Simulation summary

| compound | symmetry | functional | result |
|---|---|---|---|
| Pt3HfO8 | P2/m | HSE06 | cell volume 134.2 Å³; number of atoms in the cell 12 |
| Sb4SiSe2S6 | R3m, No. 160 | HSE06 | cell volume (hexagonal axes) 1039 Å³; number of formula units Z 3 |
| ScIn2Al | P4/mmm, No. 123 | PET-OMAD-S (machine-learned potential) | cell volume (Z = 1) 81.11 Å³; volume per atom 20.28 Å³ |
| TiNiGe | P-6m2, No. 187 | HSE06 | cell volume (3 atoms) 40.66 Å³ |
| Na5ScO4 | Pmmn, No. 59 | r²SCAN | cell volume 298.0 Å³; number of atoms in the cell 20 |
| Mn2CoSn | Imm2, No. 44 | r²SCAN | cell volume (8 atoms) 120.6 Å³ |
| LaLuAl2O6 | P-3m1, No. 164 | r²SCAN | cell volume 123.8 Å³; number of formula units Z 1; volume per atom 12.38 Å³ |
| LiNbMoO6 | Pbcn, No. 60 | r²SCANh | cell volume 408.6 Å³; number of formula units Z 4; volume per atom 11.35 Å³ |
| Lu3AgN | Pm-3m, No. 221 | r²SCAN | cell volume 99.85 Å³; number of formula units Z 1 |
| Mg3Zn2O5 | Cmcm, No. 63 | r²SCAN | cell volume 444.8 Å³; number of formula units Z 4 |
| Ni4GePt | P-6m2, No. 187 | PBEsol | cell volume (6 atoms) 71.56 Å³; volume per atom 11.93 Å³ |
| MoAs2 | Cmc21, No. 36 | r²SCAN-L | cell volume 208.3 Å³; number of atoms in the cell 12 |
| BaPb2Te3 | C2/m, No. 12 | r²SCAN | cell volume (Z = 2) 454.4 Å³ |
| NiPd5 | P-3m1, No. 164 | r²SCAN | cell volume 86.34 Å³; number of atoms in the cell 6; volume per atom 14.39 Å³ |
| Sc3SbTe3 | I4132, No. 214 | r²SCAN+rVV10 | cell volume (56 atoms) 1592 Å³ |
| KLaS2 | R-3m, No. 166 | r²SCAN | cell volume (hexagonal axes, 12 atoms) 350.1 Å³ |
| HI3 | P21/m, No. 11 | PET-MAD-S 1.6+D3(BJ) (machine-learned potential) | cell volume (Z = 2) 290.4 Å³ |
| RuAl2 | Fddd, No. 70 | mBEEF | cell volume 326.2 Å³; number of atoms in the cell 24 |
| BeS | P-3m1, No. 164 | r²SCAN+rVV10 | cell volume 63.26 Å³; number of atoms in the cell 4; volume per atom 15.81 Å³ |
| CrRuP | Pnma | PBEsol | cell volume 152.5 Å³; number of formula units Z 4 |
| AgPd3S4 | Pm-3n, No. 223 | r²SCAN | cell volume (16 atoms) 287.0 Å³ |
| BaSO3 | P21/m | r²SCAN | cell volume (10 atoms) 163.7 Å³ |
| Cs2PdI2Br4 | I4/mmm | r²SCAN+rVV10 | cell volume 629.3 Å³; number of formula units Z 2 |
| SrGe2 | P-3m1 | r²SCAN | cell volume (Z = 1) 76.20 Å³ |